Calculated properties

We ran r2SCAN on Zr5Pt3Ga [P63/mcm] and found that its conventional cell volume is 347.0 Å³ and its number of atoms in the cell is 18.
We ran r2SCAN on Na3Ag(CO3)2 [C2/m] and found that its conventional cell volume is 281.5 Å³, its number of atoms in the cell is 24 and its volume per atom is 11.73 Å³.
When AlWV [I4mm, tetragonal] is calculated with r2SCAN+SOC, the conventional cell volume (6 atoms) is 88.27 Å³.
We ran revTPSS on n = 2 Ruddlesden–Popper Ti2Sr3O7 and found that its conventional cell volume is 311.5 Å³ and its number of formula units Z is 2.
When Lu2Ge2O5 [P-3m1] is calculated with PBEsol, the conventional cell volume (9 atoms) is 131.9 Å³.
When MoTa5 [P4/mmm, tetragonal] is calculated with BLYP, the conventional cell volume is 110.1 Å³ and the number of atoms in the cell is 6.
When Ir2SrBa [Pmc21, orthorhombic] is calculated with r2SCAN, the conventional cell volume is 234.8 Å³ and the number of formula units Z is 2.
We ran PBE+D3 on wurtzite GaP [P63mc] and found that its conventional cell volume is 83.71 Å³ and its number of atoms in the cell is 4.
When NiAg4Au11 [I4/mmm] is calculated with r2SCAN, the conventional cell volume (Z = 2) is 544.6 Å³ and the volume per atom is 17.02 Å³.
We ran RPBE on Ga6InSb7 [R3m, rhombohedral] and found that its conventional cell volume (hexagonal axes, Z = 3) is 1368 Å³ and its volume per atom is 32.58 Å³.
When AgCu [P4/mmm] is calculated with MS2, the conventional cell volume (Z = 1) is 28.06 Å³.
When HgCsF3 [P4/mmm, tetragonal] is calculated with r2SCAN, the conventional cell volume is 97.15 Å³, the number of atoms in the cell is 5 and the volume per atom is 19.43 Å³.